{"formula": "La4O3Br4", "sg": "#25", "xc": "DFT-r2SCAN", "electron count per formula unit in the interstitial region": 0.20}
{"formula": "Ba5AgIn2", "sg": "#140", "xc": "DFT-r2SCAN", "electron count per formula unit in the interstitial region": 0.05}
{"formula": "Mg2Zr2Ag", "sg": "#139", "xc": "DFT-r2SCAN", "electron count per formula unit in the interstitial region": 0.14}
{"formula": "Sc12Ni6Bi", "sg": "Im-3", "xc": "DFT-r2SCAN", "electron count per formula unit in the interstitial region": 0.76}
{"formula": "LaMg4", "sg": "Immm", "xc": "DFT-r2SCAN", "electron count per formula unit in the interstitial region": 0.27}
{"formula": "Er6Zn23", "sg": "#225", "xc": "DFT-r2SCAN", "electron count per formula unit in the interstitial region": 0.21}
{"formula": "SrLa8", "sg": "#139", "xc": "DFT-r2SCAN", "electron count per formula unit in the interstitial region": 0.02}
{"formula": "Ca2Mg5Zn4", "sg": "#71", "xc": "DFT-r2SCAN", "electron count per formula unit in the interstitial region": 0.27}
{"formula": "LaHfCu", "sg": "#129", "xc": "DFT-r2SCAN", "electron count per formula unit in the interstitial region": 0.07}
{"formula": "LaMg4Co", "sg": "#51", "xc": "DFT-r2SCAN", "electron count per formula unit in the interstitial region": 0.31}
{"formula": "Ba8AgAu3", "sg": "#166", "xc": "r2SCAN+rVV10", "electron count per formula unit in the interstitial region": 0.02}
{"formula": "Y6C2O", "sg": "#12", "xc": "r2SCAN+rVV10", "electron count per formula unit in the interstitial region": 0.58}
{"formula": "La6SnP4", "sg": "#63", "xc": "r2SCAN+rVV10", "electron count per formula unit in the interstitial region": 0.03}
{"formula": "CaLa4Y15", "sg": "#123", "xc": "DFT-r2SCAN", "electron count per formula unit in the interstitial region": 0.71}
{"formula": "Ba6Rh2Au", "sg": "#162", "xc": "DFT-r2SCAN", "electron count per formula unit in the interstitial region": 0.09}
{"formula": "Mg14MnCu", "sg": "#187", "xc": "DFT-r2SCAN", "electron count per formula unit in the interstitial region": 1.57}
{"formula": "Ca9Sb3N2", "sg": "#164", "xc": "r2SCAN+rVV10", "electron count per formula unit in the interstitial region": 0.93}
{"formula": "Y5AlGe2", "sg": "I4/mcm", "xc": "DFT-r2SCAN", "electron count per formula unit in the interstitial region": 0.14}